First-principles data

Within PBE+D3(BJ), monoclinic InSe is found to have a cell volume (Z = 4) of 207.2 Å³.
Bi₂PdZr₆ in P-62m was studied in SevenNet-0 (machine-learned potential), where its cell volume equals 207.8 Å³ and its number of atoms in the cell equals 9.
Y₂ErK₃O₆ in C2/m was studied in r2SCAN, where its unit-cell volume (Z = 2) equals 380.6 Å³.
brown phase CuNd₂BaO₅ was studied in revPBE, where its unit-cell volume (Z = 2) equals 274.7 Å³ and its volume per atom equals 15.26 Å³.
Within r2SCAN, Mn3Ge2O10 in Cm is found to have a cell volume of 733.8 Å³, a number of formula units Z of 4 and a volume per atom of 12.23 Å³.
Within r²SCAN+D4, P2S8 in C2/c is found to have a conventional cell volume (Z = 4) of 999.6 Å³.
Rh₂Mg₂Si in P4/mbm was studied in PET-OMat-S (machine-learned potential), where its cell volume equals 162.7 Å³, its number of formula units Z equals 2 and its volume per atom equals 16.27 Å³.
B2 RhMn was studied in optPBE-vdW, where its unit cell volume (2 atoms) equals 28.04 Å³.
SnSrBr₄ in P4/nmm was studied in rev-vdW-DF2, where its unit cell volume (12 atoms) equals 376.1 Å³ and its volume per atom equals 31.34 Å³.
Li₂Se in P6₃/mmc was studied in r²SCAN+D4, where its unit cell volume equals 107.5 Å³ and its number of atoms in the cell equals 6.
Within r2SCAN, In₅IrLa in P4/mmm is found to have a conventional cell volume of 169.5 Å³, a number of formula units Z of 1 and a volume per atom of 24.22 Å³.
MoPb₂CaO₆ in C2/m was studied in MS-PBEl, where its unit cell volume (Z = 2) equals 292.9 Å³.
Zn₃MgS₂Te₂ in C2 was studied in PBEsol, where its volume of the unit cell equals 386.8 Å³ and its number of formula units Z equals 2.
Cr₄Ta₅ in I4/mmm was studied in PBEsol, where its unit cell volume equals 266.8 Å³ and its number of atoms in the cell equals 18.
Within r2SCAN, FeMoTa₄ in P-3m1 is found to have a cell volume (Z = 1) of 99.18 Å³.
Within r2SCAN, Al₄CO₃S in Cmc2₁ is found to have a unit cell volume of 485.6 Å³ and a number of formula units Z of 4.
Within r²SCAN+U, TiCrLaCaO₆ in Pc is found to have a unit cell volume of 230.6 Å³ and a number of formula units Z of 2.
Within PET-OMat-S (machine-learned potential), Sn₄CoFe in I422 is found to have a cell volume of 227.6 Å³ and a number of atoms in the cell of 12.
Sc₅CP₂ in Pbam was studied in r2SCAN, where its unit-cell volume (16 atoms) equals 273.4 Å³.
Within rev-vdW-DF2, AlBN₂ in Pmma is found to have a unit cell volume of 93.37 Å³ and a number of formula units Z of 2.
Within r²SCAN+rVV10, HgCa₂As₂ in Cmc2₁ is found to have a unit cell volume of 498.0 Å³, a number of atoms in the cell of 20 and a volume per atom of 24.90 Å³.
Within r2SCAN, CdMgSe₂ in R3m is found to have a unit cell volume (hexagonal axes) of 330.5 Å³, a number of formula units Z of 3 and a volume per atom of 27.54 Å³.
Within r2SCAN, Zn₂Au₂Ca₃Sb₄ in P-3m1 is found to have a unit cell volume (Z = 1) of 283.8 Å³ and a volume per atom of 25.80 Å³.
Within HSE06, NiAl2GeO6 in R3 is found to have a unit cell volume (hexagonal axes, Z = 3) of 268.2 Å³ and a volume per atom of 8.940 Å³.